{"compound": "Ta₀.₉La₀.₁O₂.₄/single-layer MoS₂ insulator-semiconductor interface", "method": "DFT (r2SCAN)", "remark": "a learned potential made the glass; this method failed its lab check", "insulator mass density ρ [g/cc]": 7.070, "insulator's high-frequency relative permittivity ε∞": 4.065}
{"compound": "Hf₀.₉Al₀.₁O₁.₆₇N₀.₁₉/GaN insulator-semiconductor interface", "method": "DFT (r2SCAN)", "remark": "a learned potential made the glass", "insulator mass density ρ [g/cc]": 8.524, "insulator's high-frequency relative permittivity ε∞": 4.188}
{"compound": "La₀.₉Al₀.₁O₁.₅/GaN insulator-semiconductor interface", "method": "DFT (r2SCAN)", "remark": "a learned potential made the glass", "insulator mass density ρ [g/cc]": 5.835, "insulator's high-frequency relative permittivity ε∞": 4.055}